We ran r2SCAN on BaMgB₂O₅ (P2₁/c) and found that its effective mass of holes in the b direction is 4.8 m_e, its valence-band hole effective mass at an angle of 4° to the reciprocal axis c* is 16 m_e and its mh* (4° from a) is 38 m_e. When delafossite AgAlO₂ (R-3m) (uniaxial strain ∥ [11-20]: -1.5%) is calculated with HLE16, the average electron effective mass is 0.48 m_e. When Al(Ti) in Ba₄TiSb₄ (P4₂/nmc) (in the growth environment that most promotes this defect) is calculated with r2SCAN+rVV10 with HSE06 band edges (remark: further charges may be stable), the midgap formation energy is 0.04 eV. When BaNiIrAs2 (I-4m2) is calculated with r2SCAN, the calculated Eg is 0.00 eV. When Sr₂Pt₆GeAs (C2/m) is calculated with r2SCAN, the Sr-4d N(EF) per eV per Sr atom is 0.15, the Pt-5d N(EF) per eV per Pt atom is 0.25, the Ge-4s N(EF) per eV per Ge atom is 0.014, the Ge-4p N(EF) per eV per Ge atom is 0.33, the As-4s N(EF) per eV per As atom is 0.040 and the As-4p N(EF) per eV per As atom is 0.37. We ran r2SCAN on AgAu₂Sn₄ (C2/m) and found that its volume-normalised absorption cross-section of a small spherical particle in water over 400–700 nm is 10 μm²/μm³ and its volume-normalised absorption cross-section of a small spherical particle in water over 700–1350 nm is 2.7 μm²/μm³. When NaPbAuS₂ (P2/c) is calculated with HSE06, the calculated minimum direct band gap is 2.42 eV, the calculated band gap including spin-orbit coupling is 1.19 eV and the calculated spin-orbit-corrected direct band-gap energy is 2.18 eV. We ran r2SCAN+rVV10 on La₉Sb₅O₅ (P4/n) and found that its calculated band gap including spin-orbit coupling is 0.00 eV. When Mn₅SiC (Cmcm) is calculated with r2SCAN, the ωp is 1.83 eV, the root mean square (RMS) electron velocity on the Fermi surface is 1.58 ×10⁵ m/s, the figure of merit ρ0λ is 26.3 ×10⁻¹⁶ Ω m², the minimum plasma energy ħω_p is 1.49 eV, the maximum plasma frequency is 2.10 eV and the ρλ along the most favorable axis is 21.3 ×10⁻¹⁶ Ω m². When CoPt on amorphous Al2O3 is calculated with r2SCAN with HSE06 band edges (remark: a learned potential made the glass; doubtful), the EF − Ev at the interface is 3.366 eV. When trigonal SrSb₂O₆(10-11) covered by tetragonal MoO₂(100) is calculated with r2SCAN+rVV10, the shortest film–substrate distance is 1.79 Å and the potential step due to the interface dipole is 1.03 eV. When CuZnAuSiTe₄ (I-4) (temperature: 600, bands: hse06, carriers: holes, doping: 19) is calculated with strained cells' stresses (r2SCAN), the longitudinal elastic stiffness given to AMSET is 89 GPa. When C24H12Cl4O8S8 (C2/m) is calculated with r2SCAN+rVV10 shifted to the HSE06 gap, the refractive index n (λ → ∞) is 2.36, the high-frequency dielectric constant is 5.57, the 589 nm refractive index is 2.39, the long-wavelength Δn is 0.410, the birefringence Δn at 589 nm is 1.898 and the direct optical absorption onset E_onset at 1 μm⁻¹ is 0.87 eV. We ran HSE06 on AgWO₄ (P-1) and found that its calculated Eg is 1.46 eV. When Cu₃Zn (P6₃/mmc) is calculated with PBEsol, the density of electronic states g(E) within roughly 0.2 eV on either side of the Fermi level is 0.268 states/eV per atom. When SrPt₃Ga₄ (P4/mmm) is calculated with r2SCAN, the real permittivity ε′ at 633 nm is -13 and the imaginary dielectric function ε2(633 nm) is 11.